DFT results

At the PET-OMat-S (machine-learned potential) level, HfVC in Fmmm shows a conventional cell volume (Z = 8) of 296.6 Å³.

At the AM05 level, Ru<sub>2</sub>YGeSi in I4mm shows a unit-cell volume (10 atoms) of 166.9 Å³ and a volume per atom of 16.69 Å³.

At the r²SCAN level, GeSi<sub>2</sub>N<sub>4</sub> in Pnma shows a unit cell volume (28 atoms) of 317.2 Å³ and a volume per atom of 11.33 Å³.

At the TPSS level, rock-salt HfC in Fm-3m shows a volume of the conventional unit cell (8 atoms) of 99.94 Å³ and a volume per atom of 12.49 Å³.

According to HSE, Rb5NaC2O6F2 in Pm has a unit-cell volume (16 atoms) of 302.9 Å³.

At the GGA-PBEsol level, Sr2CuIn3 in Cm shows a unit cell volume of 317.6 Å³ and a number of formula units Z of 2.

According to r²SCAN, Al<sub>2</sub>In<sub>3</sub>N<sub>4</sub>Sb in Cm has a cell volume V (20 atoms) of 324.2 Å³ and a volume per atom of 16.21 Å³.

According to r²SCAN, Cd<sub>3</sub>Pt<sub>2</sub>IrCa<sub>3</sub> in P-62m has a volume of the conventional unit cell (Z = 1) of 196.5 Å³.